| formula | symmetry | case | theory | remark | result | measured |
|---|---|---|---|---|---|---|
| YSc₃Te₆ | P2₁/m | - | r²SCAN+rVV10 | - | effective hole mass 9° away from the [101̄] direction 0.25 m0; effective mass of holes in the b direction 1.2 m0; effective hole mass 10° away from the [101] direction 1.2 m0 | - |
| rhombohedral LaNiO₃ | - | Hf substitutional on La, sublattice concentration 1/8 | SOGGA | - | density of states within about 0.4 eV of the Fermi energy 0.373 states/eV per atom; spin polarization around the Fermi energy -18.91 %; total spin magnetic moment of the cell 4.258 μB; largest local spin magnetic moment μ_spin 0.625 μB | - |
| amorphous La–Ta–O (17.1 at.% La, 16.4 at.% Ta and 66.6 at.% O) | - | - | r²SCAN+rVV10 | a learned potential made the glass; this method failed its lab check; its conductivities tend to be low | thermal conductivity (Allen-Feldman, 300 K) 0.678 W/(m·K); heat diffusivity at 300 K 0.309 mm²/s | - |
| Cr₂MnAuN | Pmm2 | - | r2SCAN | - | elastic stiffness C11 289 GPa; elastic stiffness C12 80.3 GPa; elastic stiffness C13 73.5 GPa; elastic stiffness C22 259 GPa; elastic stiffness C23 80.1 GPa; elastic stiffness C33 275 GPa | - |
| K₄InNp₃S₈ | R3̄m | - | r²SCAN+rVV10 | - | magnitude of the Np spin magnetic moment with spin-orbit coupling 3.46 μB; total spin magnetic moment with spin-orbit coupling 11.50 μB per formula unit | - |
| amorphous SiCN:H (50 at.% Si, 11 at.% C, 29 at.% N and 10 at.% H, density 2.714 g/cm³) | - | - | r2SCAN | a learned potential made the glass | DC dielectric constant 11.280 | - |
| La₂P₃N₇ | C2/c | free holes | r²SCAN + spin-orbit coupling | - | absolute Seebeck coefficient S(T = 300 K) at doping level N = 1e+18 cm⁻³ 684 μV K⁻¹; absolute Seebeck coefficient S(T = 300 K) at doping level N = 1e+19 cm⁻³ 487 μV K⁻¹; absolute Seebeck coefficient S(T = 300 K) at doping level N = 1e+20 cm⁻³ 301 μV K⁻¹; absolute Seebeck coefficient S(T = 300 K) at doping level N = 1e+21 cm⁻³ 138 μV K⁻¹ | - |
| Mn₄FeGe | C2/m | - | r2SCAN | - | cell volume per atom 13.4 Å³/atom | - |
| Cd2AsCl | I-42d | - | r2SCAN | - | minimum optical phonon frequency ω_min at the Γ point (imaginary modes negative) 30.00 cm-1 | - |
| Ba2YNbO6 | Fm-3m | electrons | HSE06 + spin-orbit coupling | - | absolute Seebeck coefficient S(T = 300 K) at doping level N = 1e+18 cm⁻³ -656 μV K⁻¹; absolute Seebeck coefficient S(T = 300 K) at doping level N = 1e+19 cm⁻³ -458 μV K⁻¹; absolute Seebeck coefficient S(T = 300 K) at doping level N = 1e+20 cm⁻³ -265 μV K⁻¹; absolute Seebeck coefficient S(T = 300 K) at doping level N = 1e+21 cm⁻³ -89 μV K⁻¹ | - |
| RbMnSb | P4/nmm | - | r²SCAN+rVV10 | - | slope of ln(magnetic moment) vs. ln(volume) 0.15; K 25.1 GPa | - |
| MgPt2Ga | I4/mmm | - | r2SCAN | - | Bader volume averaged over Mg sites 4.9 Å³; Bader volume averaged over Pt sites 21.3 Å³; Bader volume averaged over Ga sites 12.2 Å³ | - |
| TaSbSe₄ | C2/m | - | r²SCAN+rVV10 | - | absorptive part ε_2 of the interband dielectric function averaged from 800 to 2500 nm 16 | - |
| Na₃Li₂SbO₅ | C2/m | - | r2SCAN | - | effective mass of holes in the b direction 2.2 m0; valence-band hole effective mass at an angle of 9° to the reciprocal axis a* 19 m0; effective mass of holes at 9° to the c-axis 32 m0 | - |
| Ti₄PtN₂ | Cmcm | - | r2SCAN | - | imaginary part of the interband dielectric function at 0.5 eV 67; imaginary part of the interband dielectric function at 0.75 eV 49; imaginary part of the interband dielectric function at 1 eV 37; imaginary part of the interband dielectric function at 1.25 eV 30; imaginary part of the interband dielectric function at 1.5 eV 25; imaginary part of the interband dielectric function at 2 eV 19 | - |
| TiGeTe4 | Cmc21 | - | r²SCAN+D4 | - | E_exfol 18.8 meV/Å² | - |
| RbPtO6I | P312 | on the lattice of KPtO6I | HSE06+BSE | - | energy of the first bright exciton 2.950 eV | - |
| Pr₃SiN₃Se₂ | R3̄ | - | HSE06 | 4f levels left out | calculated band gap 2.98 eV | - |
| Y4MgZn3 | Pmmm | - | r2SCAN | - | optical reflectivity R at 450 nm 49 %; optical reflectivity R at 550 nm 49 %; optical reflectivity R at 633 nm 52 %; optical reflectivity R at 650 nm 52 % | - |
| Fe₂CoNiPd₄P₄ | I4̄2m | +2.25% [100]/[001] shear strain | PBEsol | - | minimum optical phonon frequency ω_min at the Γ point (imaginary modes negative) 66.82 cm-1 | - |
| WMo3Te4S4 | P-6m2 | at 300 K | r²SCAN+rVV10 | - | cubic force at classical thermal amplitudes (% of harmonic) 13; 4ph percentage of the scattering rate of heat-carrying modes 4; Wigner coherence term as a percentage of total κ_L 0.00 | - |
| NaAgTiSe₃ | P3̄1m | - | r²SCAN+rVV10 | - | formation enthalpy -0.98 eV/atom | - |
| AgI | Fm-3m | - | r2SCAN | - | shear modulus 12 GPa; Young's modulus 32 GPa | AgI (β, P63mc): shear modulus 4.4 GPa, Young's modulus 12 GPa |
| olivine-type Mg₂SiS₄ | - | (1 2 1)-oriented surface, top layer S, then 2 S, from the bulk band edges | HSE06 | - | conduction band minimum below the vacuum level 3.23 eV | - |